Calculated properties

PBEsol+DMFT run on SrNi2In3 [P6/mmm, #191] finished: Sommerfeld coefficient γ = 10.656 mJ/(mol K²)
a learned potential, harmonic, on a structure that the potential relaxed and DFT didn't run on La2NiN [Cmcm, #63] finished: first phononic band gap edge ratio from a machine-learned interatomic potential (upper/lower, 1 when there is no gap) = 1.07, zero-point vibrational energy (ZPVE) from a machine-learning interatomic potential = 29.9 meV/atom, MLIP vibrational entropy S_vib at 298 K = 141.6 J/(mol K)
r2SCAN run on HfTiMoAl [F-43m, #216] finished: energy above the ground-state hull = 59 meV/atom, cohesive energy = 5.35 eV atom⁻¹, total DOS at the Fermi energy = 0.66 per eV per atom, bare linear specific-heat coefficient γ_b = 6.16 mJ/(mol K²), density = 8.41 g/cm^3, spin-orbit-corrected formation energy per atom = -0.285 eV atom⁻¹
r2SCAN run on VWCr [I4mm, #107] finished: energy above the ground-state hull = 73 meV/atom, cohesive energy = 5.36 eV atom⁻¹, total DOS at the Fermi energy = 0.41 per eV per atom, bare linear specific-heat coefficient γ_b = 2.88 mJ/(mol K²), density = 11.81 g/cm^3, spin-orbit-corrected formation energy per atom = 0.025 eV atom⁻¹
r2SCAN+rVV10 run on AgInGeSe4 [I-4, #82] finished: phonon entropy at 50 K = 53.9 J/(mol K), phonon entropy at 100 K = 121.8 J/(mol K), phonon entropy at 200 K = 219.8 J/(mol K), phonon entropy at 298 K = 284.9 J/(mol K), phonon entropy at 600 K = 403.9 J/(mol K), phonon entropy at 1000 K = 492.1 J/(mol K)
PBEsol+DMFT run on SrPdAuSi2 [I-4m2] finished: Sommerfeld coefficient γ = 4.780 mJ/(mol K²)
r2SCAN run on Co5Ir [C2/m, #12] finished: cohesive energy = 5.12 eV atom⁻¹, total DOS at the Fermi energy = 0.86 per eV per atom, bare linear specific-heat coefficient γ_b = 12.18 mJ/(mol K²), density = 11.51 g/cm^3, spin-orbit-corrected formation energy per atom = 0.009 eV atom⁻¹
r2SCAN run on UIrGa5 [P4/mmm, #123] finished: energy above the ground-state hull = 0.0 meV/atom, cohesive energy = 4.36 eV atom⁻¹, total DOS at the Fermi energy = 0.18 per eV per atom, bare linear specific-heat coefficient γ_b = 2.94 mJ/(mol K²), density = 10.23 g/cm^3, spin-orbit-corrected formation energy per atom = -0.539 eV atom⁻¹
PBEsol+DMFT run on Mg2NiSi [P63/mmc, #194] finished: Sommerfeld coefficient γ = 4.168 mJ/(mol K²)
PBEsol+DMFT run on IrCo3Al4 [P4/mmm, #123] finished: Sommerfeld coefficient γ = 11.352 mJ/(mol K²)
r2SCAN run on YPd [Pm-3m] finished: energy above the ground-state hull = 34 meV/atom, cohesive energy = 5.00 eV atom⁻¹, total DOS at the Fermi energy = 0.56 per eV per atom, bare linear specific-heat coefficient γ_b = 2.66 mJ/(mol K²), density = 7.58 g/cm^3
r2SCAN run on Ti4Ag3 [I4/mmm, #139] finished: energy above the ground-state hull = 1 meV/atom, cohesive energy = 3.96 eV atom⁻¹, total DOS at the Fermi energy = 0.51 per eV per atom, bare linear specific-heat coefficient γ_b = 8.47 mJ/(mol K²), density = 7.14 g/cm^3
r2SCAN run on VRu2Rh5 [Fmm2, #42] finished: energy above the ground-state hull = 52 meV/atom, cohesive energy = 5.72 eV atom⁻¹, total DOS at the Fermi energy = 1.06 per eV per atom, bare linear specific-heat coefficient γ_b = 19.92 mJ/(mol K²), density = 11.77 g/cm^3
r2SCAN, harmonic run on ordered Co2BeGe0.5Si0.5 [P4/mmm, #123] finished: band-edge frequency ratio f_upper/f_lower of the first phononic bandgap calculated with r2SCAN (1 if no gap exists) = 1.09, ZPVE (r²SCAN) = 55.2 meV/atom, r2SCAN vibrational entropy at 298 K = 80.4 J/(mol K), r2SCAN harmonic volumetric specific heat at 298 K = 3.54 MJ/(m³·K)
PBEsol+DMFT run on IrCoGe2 (1 1 0) surface [P4/mmm, #123], 4.1 Å thick finished: Sommerfeld coefficient γ = 22.808 mJ/(mol K²)
r2SCAN run on ordered Sn0.5Ge0.5O2 [Cmmm, #65] finished: isochoric heat capacity C_V at T = 50 K = 4.8 J/(mol K), isochoric heat capacity C_V at T = 100 K = 18.0 J/(mol K), isochoric heat capacity C_V at T = 200 K = 40.2 J/(mol K), isochoric heat capacity C_V at T = 298 K = 53.4 J/(mol K), isochoric heat capacity C_V at T = 600 K = 67.8 J/(mol K), isochoric heat capacity C_V at T = 1000 K = 72.3 J/(mol K)